First-principles data

r2SCAN predicts that ScWFe [Imma] (remark: doubtful) has a unit cell volume of 195.9 Å³ and a number of formula units Z of 4.
r²SCAN+D3(BJ) gives AlIn2GaSe2S2 [Cm] a cell volume V of 385.8 Å³ and a number of formula units Z of 2.
r2SCAN predicts that Ca2SiO4 [P21/m] has a volume of the unit cell of 181.7 Å³, a number of atoms in the cell of 14 and a volume per atom of 12.98 Å³.
r²SCAN+D3(BJ)-ATM gives ScZrGe [P4/nmm] a volume of the conventional unit cell of 123.6 Å³ and a number of atoms in the cell of 6.
PET-OMat-S+D3(BJ) (machine-learned potential) predicts that TeAsI [P3m1] has a unit cell volume (Z = 1) of 94.90 Å³.
r2SCAN gives Be2AlF7 [C2] a unit cell volume of 207.2 Å³, a number of atoms in the cell of 20 and a volume per atom of 10.36 Å³.
PBE gives Mg2CdCo3O6 [P3m1] a cell volume of 122.3 Å³, a number of atoms in the cell of 12 and a volume per atom of 10.19 Å³.
r²SCAN+rVV10 predicts that Li2SrSiSe4 [I-42m] has a cell volume of 373.1 Å³, a number of formula units Z of 2 and a volume per atom of 23.32 Å³.